Simulation summary

DFT (r2SCAN) run on Cu₂F₆Rh (space group Pnnm) finished: average vibrational frequency of the copper atoms = 164 cm-1, average vibrational frequency of the rhodium atoms = 243 cm-1, average vibrational frequency of the fluorine atoms = 291 cm-1
DFT (r2SCAN) run on In₂TiZr (space group P4/mmm) finished: C11 = 147 GPa, C12 = 70.6 GPa, C13 = 67.6 GPa, C33 = 161 GPa, C44 = 80.1 GPa, C66 = 66.0 GPa
r2SCAN+rVV10 with HSE06 band edges run on AgAs₃Rb₂Se₆ (space group P2₁/c), Ge atom occupying an As lattice site, crystallographic site 4e, x/a = 0.34, y/b = 0.54, z/c = 0.37 finished: number of unpaired electrons (q = +1) = 0.00, number of unpaired electrons (q = 0) = 1, number of unpaired electrons (q = -1) = 0.00
DFT (r2SCAN) run on Hf₄N₂PZn (space group P6̄m2) finished: B0 = 171 GPa
r2SCAN+rVV10 run on Sr₃P₄(010)/hexagonal CdSe(101̄0) interface finished: separation work = 0.903 J/m^2, shortest film–substrate distance = 2.51 Å, dipole-induced potential shift at the interface = -1.26 eV
DFT (r2SCAN) run on LaMg₅Pd₂ (space group Immm) finished: unscreened Drude ħω_p = 4.94 eV, lowest bare plasma energy over all polarisations = 4.44 eV, lowest plasmon energy = 10.53 eV, quasi-static Q_LSPR (−ε1/ε2) at 633 nm = 1.3, solar absorptance αs (opaque) = 26 %, light transmittance τv of a 10 nm layer = 36 %
DFT (r2SCAN) run on Sr2CoRu3Si4 (space group P-4m2) finished: DOS at the Fermi level = 0.56 per eV per atom
r2SCAN+rVV10 run on Br₆LiRuTl (space group P312) finished: mean atomic volume = 29.5 Å³ per atom
r2SCAN+U run on CaMn₂O₄ (space group Fddd) finished: energy separation to the next valence band of the same spin = 0.09 eV
PET-OMat-S (machine-learned potential) run on CdInSbSe (space group R3m) finished: B0 = 37 GPa
r2SCAN+U+rVV10 run on Cl₂HgV (space group P3̄m1) finished: shortest V–Cl bond length = 2.48 Å, Hg–Hg nearest-neighbor distance = 3.54 Å
DFT (r2SCAN) run on SrBePF (space group P4/nmm) finished: calculated bandgap = 1.70 eV